Simulation summary

We ran DFT-r2SCAN on BaPt2 in Fd-3m (element: H) and found that its mean binding energy of the H atoms taken up on filling is 0.09 eV.